PBE gives A15 Mo3Os in Pm-3n a unit-cell volume (Z = 2) of 123.9 Å³.
r²SCAN+rVV10 predicts that La2InBi4 in P-4m2 has a unit-cell volume of 228.9 Å³, a number of formula units Z of 1 and a volume per atom of 32.70 Å³.
MACE-MPA-0 (machine-learned potential) predicts that Cd3SbBr2Cl in Pm has a unit-cell volume of 277.2 Å³ and a number of formula units Z of 1.
r2SCAN gives HfMn2Ga5 in I4/mmm a unit-cell volume of 244.3 Å³ and a number of formula units Z of 2.
rev-vdW-DF2 gives ScCuS2 in P3m1 a unit-cell volume (4 atoms) of 72.50 Å³.
PBEsol gives AlB2-type ZrB2 in P6/mmm a unit-cell volume of 30.27 Å³, a number of atoms in the cell of 3 and a volume per atom of 10.09 Å³.
SevenNet-0 (machine-learned potential) predicts that Cs2PdHgI3Cl3 in Fmm2 has a unit-cell volume of 1575 Å³ and a number of formula units Z of 4.
rMS-RPBEl gives Sc3In2Al in P4/mmm a unit-cell volume of 130.2 Å³ and a number of atoms in the cell of 6.